{"formula": "monoclinic BaCsS₄Ta", "sg": "No. 11", "xc": "r²SCAN+rVV10", "principal EFG component Vzz at the Cs site [×10²¹ V/m²]": 3.17, "cesium electric field gradient (EFG) asymmetry parameter": 0.36, "absolute value of eQV_zz/h at the cesium nucleus [MHz]": 0.263, "position of the highest-frequency peak in the cesium NQR spectrum [MHz]": 0.056, "principal EFG component Vzz at the Ba site [×10²¹ V/m²]": -6.46, "barium electric field gradient (EFG) asymmetry parameter": 0.83}
{"formula": "trigonal strontium metaniobate", "sg": "No. 162", "xc": "r2SCAN", "principal EFG component Vzz at the Sr site [×10²¹ V/m²]": -1.44, "strontium electric field gradient (EFG) asymmetry parameter": 0.00, "absolute value of eQV_zz/h at the strontium nucleus [MHz]": 10.6, "position of the highest-frequency peak in the strontium NQR spectrum [MHz]": 1.77, "principal EFG component Vzz at the Nb site [×10²¹ V/m²]": 0.30, "niobium electric field gradient (EFG) asymmetry parameter": 0.00}
{"formula": "rhombohedral La₃MgSr₃Te₈", "sg": "No. 166", "xc": "r²SCAN+rVV10", "principal EFG component Vzz at the Sr site [×10²¹ V/m²]": -1.34, "strontium electric field gradient (EFG) asymmetry parameter": 0.63, "absolute value of eQV_zz/h at the strontium nucleus [MHz]": 9.92, "position of the highest-frequency peak in the strontium NQR spectrum [MHz]": 1.60, "principal EFG component Vzz at the La site [×10²¹ V/m²]": 3.13, "lanthanum electric field gradient (EFG) asymmetry parameter": 0.83}
{"formula": "tetragonal Pt₉TiV₂", "sg": "No. 123", "xc": "r2SCAN", "principal EFG component Vzz at the Ti site [×10²¹ V/m²]": -0.27, "titanium electric field gradient (EFG) asymmetry parameter": 0.00, "absolute value of eQV_zz/h at the titanium nucleus [MHz]": 1.61, "position of the highest-frequency peak in the titanium NQR spectrum [MHz]": 0.346, "principal EFG component Vzz at the V site [×10²¹ V/m²]": 0.31, "vanadium electric field gradient (EFG) asymmetry parameter": 0.00}
{"formula": "orthorhombic AlPd₃Y₄", "sg": "No. 25", "xc": "r2SCAN", "principal EFG component Vzz at the Al site [×10²¹ V/m²]": 2.01, "aluminum electric field gradient (EFG) asymmetry parameter": 0.22, "absolute value of eQV_zz/h at the aluminum nucleus [MHz]": 7.14, "position of the highest-frequency peak in the aluminum NQR spectrum [MHz]": 2.12}
{"formula": "hexagonal Co₃Ir₃Nb₂", "sg": "No. 187", "xc": "r2SCAN", "principal EFG component Vzz at the Co site [×10²¹ V/m²]": 3.43, "cobalt electric field gradient (EFG) asymmetry parameter": 0.84, "absolute value of eQV_zz/h at the cobalt nucleus [MHz]": 34.8, "position of the highest-frequency peak in the cobalt NQR spectrum [MHz]": 6.89}
{"formula": "Cu4Sn2S5", "sg": "R-3m", "xc": "r2SCAN", "principal EFG component Vzz at the Sn site [×10²¹ V/m²]": 0.37, "tin electric field gradient (EFG) asymmetry parameter": 0.00}
{"formula": "monoclinic Ca₂CuO₆W", "sg": "No. 14", "xc": "r²SCAN+U", "principal EFG component Vzz at the Ca site [×10²¹ V/m²]": -2.34, "calcium electric field gradient (EFG) asymmetry parameter": 0.59, "absolute value of eQV_zz/h at the calcium nucleus [MHz]": 2.31, "position of the highest-frequency peak in the calcium NQR spectrum [MHz]": 0.477, "principal EFG component Vzz at the Cu site [×10²¹ V/m²]": 22.7, "copper electric field gradient (EFG) asymmetry parameter": 0.02}
{"formula": "monoclinic Al₆Ge₈OSr₁₃", "sg": "No. 12", "xc": "r2SCAN", "principal EFG component Vzz at the O site [×10²¹ V/m²]": 4.23, "oxygen electric field gradient (EFG) asymmetry parameter": 0.70, "absolute value of eQV_zz/h at the oxygen nucleus [MHz]": 2.62, "position of the highest-frequency peak in the oxygen NQR spectrum [MHz]": 0.728}
{"formula": "rhombohedral B₂CaIrO₆", "sg": "No. 148", "xc": "r2SCAN", "principal EFG component Vzz at the O site [×10²¹ V/m²]": 8.97, "oxygen electric field gradient (EFG) asymmetry parameter": 0.81, "absolute value of eQV_zz/h at the oxygen nucleus [MHz]": 5.55, "position of the highest-frequency peak in the oxygen NQR spectrum [MHz]": 1.51}
{"formula": "Tl6RuO6", "sg": "R-3", "xc": "r2SCAN", "principal EFG component Vzz at the Tl site [×10²¹ V/m²]": 19.2, "thallium electric field gradient (EFG) asymmetry parameter": 0.61, "principal EFG component Vzz at the Ru site [×10²¹ V/m²]": 1.09, "ruthenium electric field gradient (EFG) asymmetry parameter": 0.00, "absolute value of eQV_zz/h at the ruthenium nucleus [MHz]": 12.1, "position of the highest-frequency peak in the ruthenium NQR spectrum [MHz]": 3.64}
{"formula": "Sc4CN", "sg": "P2/m", "xc": "r2SCAN", "principal EFG component Vzz at the C site [×10²¹ V/m²]": 0.61, "carbon electric field gradient (EFG) asymmetry parameter": 0.33, "principal EFG component Vzz at the N site [×10²¹ V/m²]": -0.57, "nitrogen electric field gradient (EFG) asymmetry parameter": 0.76, "absolute value of eQV_zz/h at the nitrogen nucleus [MHz]": 0.284, "position of the highest-frequency peak in the nitrogen NQR spectrum [MHz]": 0.266}
{"formula": "monoclinic IrRhZn₂", "sg": "No. 8", "xc": "r2SCAN", "principal EFG component Vzz at the Rh site [×10²¹ V/m²]": 2.78}
{"formula": "LiOsO4", "sg": "P2/c", "xc": "r2SCAN", "principal EFG component Vzz at the Li site [×10²¹ V/m²]": 0.02}
{"formula": "KCu2AsBr6", "sg": "R-3", "xc": "r²SCAN+rVV10", "principal EFG component Vzz at the K site [×10²¹ V/m²]": -0.30, "potassium electric field gradient (EFG) asymmetry parameter": 0.00, "absolute value of eQV_zz/h at the potassium nucleus [MHz]": 0.431, "position of the highest-frequency peak in the potassium NQR spectrum [MHz]": 0.215, "principal EFG component Vzz at the Cu site [×10²¹ V/m²]": 8.64, "copper electric field gradient (EFG) asymmetry parameter": 0.00}
{"formula": "orthorhombic Fr₃PaS₄", "sg": "No. 65", "xc": "r²SCAN+rVV10", "principal EFG component Vzz at the Pa site [×10²¹ V/m²]": -34.3, "protactinium electric field gradient (EFG) asymmetry parameter": 0.95}